First-principles data

ZnHgTe2 (110) surface (space group I-42d) by r2SCAN+rVV10 -> surface ionization energy 5.2 eV
Y2Co2Al (space group Cmmm) by r²SCAN -> field gradient Vzz (Y) -2.87 ×10²¹ V/m², field gradient's asymmetry (Y) 0.79, field gradient Vzz (Co) -4.17 ×10²¹ V/m², field gradient's asymmetry (Co) 0.74, quadrupole coupling size (Co) 42.3 MHz, highest NQR line (Co) 8.53 MHz
AlNi2Zr2 (space group P4/mbm) by r²SCAN -> colour CIELAB (L*) 79, colour CIELAB (a*) 0.00, colour CIELAB (b*) 1, colour CIELAB (C*) 1
Ga2Co (space group Fddd) by r²SCAN -> net magnetic moment 0.0 μB/atom
Pt2Rh8Mn (space group C2/m) by r²SCAN -> net magnetic moment 0.0 μB/atom
TiCuAgS3 (space group P21/m) by r²SCAN -> mean electron effective mass 1.70 m_e
La4IrPd (space group C2/c) by r²SCAN -> resistivity times mean free path along worst axis 27.8 ×10⁻¹⁶ Ω m²
BaC2O4·2H2O (space group P21/c), neutral O vacancy, site 4e at 0.35 0.25 0.85, O-rich by r2SCAN+rVV10 -> formation energy 3.6 eV
Ir3FeSc4 (space group I4/mmm) by r²SCAN -> elastic constant (C11) 251 GPa, elastic constant (C12) 102 GPa, elastic constant (C13) 111 GPa, elastic constant (C33) 238 GPa, elastic constant (C44) 72.5 GPa, elastic constant (C66) 83.5 GPa
V3Si2O8 (space group P21/c) by HSE06 -> calculated band gap 0.7 eV
WCrYO6 (100) surface (space group Pna21), terminated by a half layer of O over a half layer of O, WO, Cr, O, Y, 2 O, 2 O, Y, O, Cr, WO, 2 O, 2 O and WO by r2SCAN+U -> outer atoms move out from slab middle (O) 0.10 Å
Mn2CaP2 (space group P-3m1), -1.5% uniaxial strain along [0001] by HISS (remark: doubtful) -> calculated band gap 0.5 eV
Hf2Co2Ag (space group P4/mbm) by r²SCAN -> mean spins with what they induce (Co) 0.82 μB
Sc4Sr3O9 (space group R3), hole carriers by r2SCAN + SOC (remark: The holes are so heavy that they may hop rather than move in bands, which the calculation assumes) -> Seebeck coefficient at 300 K (doping 1e+18 per cm³) 762 μV/K, Seebeck coefficient at 300 K (doping 1e+19 per cm³) 564 μV/K, Seebeck coefficient at 300 K (doping 1e+20 per cm³) 370 μV/K, Seebeck coefficient at 300 K (doping 1e+21 per cm³) 191 μV/K
Rh4ScLa2Si3 (space group P-4m2) by r²SCAN (remark: metallic, and in good metals electrons carry most of the heat) -> bulk over shear modulus 2.75, longitudinal sound speed 5.25 km/s, transverse sound speed 2.60 km/s, mean sound speed 2.92 km/s, Debye temperature 329 K, minimum lattice thermal conductivity 0.84 W/(m K)
Mo12WSc7O48 (space group P1) by r²SCAN -> volume 18 Å³/atom
Au(111) on B-ended ScB2(0001) (aluminium diboride structure) by r2SCAN+rVV10 -> work of separation 2.60 J/m², contact angle 0 degrees, spacing 2.11 Å
CrInSbF6 (space group P1) by r2SCAN+U+rVV10 -> bulk modulus 23 GPa
CoMnTi (010) surface (space group Cmcm) by r²SCAN -> surface energy 2.4 J/m2
I41/amd TiO2(112) on Pna21 MgGeN2(010) by r2SCAN+rVV10 -> work of separation 2.28 J/m², shortest distance across 1.77 Å, interface dipole 1.65 eV
AlAuSiSe4 (space group I-4) by PBEsol -> calculated smallest direct gap 1.486 eV
Pd3CaBa2O6 (space group Fmmm), interstitial H atom, in the growth that favours it most by r2SCAN with HSE06 band edges (remark: further charges may be stable) -> formation energy with Fermi level at valence band top (charge +1) -0.21 eV, formation energy with Fermi level at valence band top (charge 0) 1.57 eV, formation energy with Fermi level at valence band top (charge -1) 4.04 eV
TiRb2F8 (space group C2/m) by r²SCAN -> electron density of states mass 24 m_e, effective density of conduction states at 300 K 2.9e+21 per cm³, distance to the next conduction band 2.08 eV, hole mass 11 m_e, hole density of states mass 11 m_e, effective density of valence states at 300 K 8.9e+20 per cm³
NbBiBa2O6 (space group C2/m) by r²SCAN -> energy above hull 22 meV/atom, cohesive energy 5.68 eV/atom, density 7.08 g/cm³, formation energy with spin-orbit coupling -2.645 eV/atom